DFT results

According to r2SCAN, Ta$_5$Al$_3$B [P6$_3$/mcm] has an energy above hull of 0.0 meV/atom, a cohesive energy of 6.75 eV/atom, a states at Fermi level of 0.24 per eV per atom, an unenhanced Sommerfeld coefficient of 5.04 mJ/(mol K²), a density of 11.8 g/cm³ and a formation energy with spin-orbit coupling of -0.455 eV/atom.